With r2SCAN, we obtain for LuPt2Si2 [P4/nmm] an average phonon frequency of the Lu atoms of 84 cm-1, an average phonon frequency of the Pt atoms of 107 cm-1 and an average phonon frequency of the Si atoms of 315 cm-1.

With r2SCAN+SOC, we obtain for Ba9Te2Se [C2/m] a density of states within about 0.4 eV of the Fermi energy of 1.226 states/eV per atom.

With r2SCAN+rVV10 with HSE06 band edges, we obtain for a cubic ScSe(100) contact on cubic LiCl(100) (remark: this method failed a lab check: a barrier's change between two metals on one substrate) a φ_Bn of 2.86 eV and a φ_Bp of 5.03 eV.

Calculations on Sr3ZnIn2 [Cmmm] with r2SCAN yield an average Bader charge of Sr of 1.27 e, an average Bader charge of Zn of -1.20 e and an average Bader charge of In of -1.30 e.